First-principles data

At the PBEsol level, NbNi$_{2}$ (No. 194) (-3% biaxial strain in (0001), no Poisson relaxation) shows a density of states within about 0.4 eV of the Fermi level of 1.252 states/eV per atom, an energy relative to the unstrained cell of 42.91 meV/atom and a mean in-plane stress, positive in tension of -19.27 GPa.